formula & space group & case & theory & remark & result & measured \\
\hline
AgF & #194 & - & r²SCAN+SOC & - & formation energy from the elements -1.2 eV per atom & AgF (Fm-3m): formation enthalpy -50 kcal/mol, or -1.08 eV/atom \\
Ba$_{2}$PbMnO$_{6}$ & #164 & uud spin arrangement & GGA-PBEsol & - & magnetic moment per atom 0.1 μB/atom & - \\
Mg$_{2}$Ga$_{2}$Te$_{2}$Se$_{3}$ & #164 & - & optPBE-vdW & - & volume per atom 27 A^3/atom & - \\
Cs$_{2}$SeF$_{2}$Cl$_{4}$ & #139 & +2.25% [110] uniaxial strain & WC & - & calculated energy band gap 2.7 eV & - \\
Fm-3m K2SiF6(111) on Pnma K2SO4(100) & - & - & r²SCAN+rVV10 & - & interfacial work of separation 0.429 J/m^2; minimum atom–atom distance between film and substrate 2.47 Å; interface dipole potential step ΔV 0.138 eV & - \\
CrNb$_{4}$S$_{8}$ & #194 & (0001) surface plane, terminated by Cr over 4 S & r²SCAN & - & work function φ 3.4 eV & - \\
BaFe$_{4}$InO$_{7}$ & #4 & - & r²SCAN+U & - & elastic constant C$_{11}$ 174 GPa; elastic constant C$_{12}$ 105 GPa; elastic constant C$_{13}$ 79.4 GPa; elastic constant C$_{22}$ 173 GPa; elastic constant C$_{23}$ 111 GPa; elastic constant C$_{33}$ 166 GPa & - \\
C2H4LiO5P & P21/c & - & r²SCAN+rVV10 & - & elastic constant C$_{46}$ 0.0 GPa & - \\
Hg$_{5}$Se$_{4}$Te & #156 & -1.5% strain along [0001], no Poisson relaxation & HSE03 & - & calculated energy band gap 0.0 eV & - \\
film of rhombohedral barium hexafluorosilicate (10$\bar{1}$0) on tetragonal mercuric iodide (001) & - & - & r²SCAN+rVV10 with HSE06 band edges & - & valence band discontinuity ΔE$_{v}$ (positive if higher in BaSiF$_{6}$) -4.16 eV; conduction band discontinuity ΔE$_{c}$ (positive if higher in BaSiF$_{6}$) 4.39 eV & - \\
RbPrZnS$_{3}$ & #62 & - & r²SCAN+rVV10 & - & formation energy from the elements -1.7 eV per atom & - \\
BaZn(BO$_{3}$)F & #174 & point defect N$_\text{O}$, Δμ at the growth limit of lowest defect ΔH$_{f}$ & r²SCAN with HSE06 band edges & - & defect formation energy at mid-gap 2.63 eV & - \\
RbNaPu2Br8 & P2/m & - & HSE & - & calculated minimum direct energy gap 3.46 eV & - \\
CaSe$_{2}$O$_{5}$ & #60 & - & r²SCAN & - & Ca RMS displacement per axis at 298 K 0.105 Å; Se RMS displacement per axis at 298 K 0.116 Å; O RMS displacement per axis at 298 K 0.147 Å & - \\
Li6U2ZrN6 & P-31m & - & HSE & - & calculated energy band gap 0.0 eV & - \\
ErMn$_{2}$O$_{5}$ & #55 & - & HSE & 4f levels left out & calculated energy band gap 3.1 eV & - \\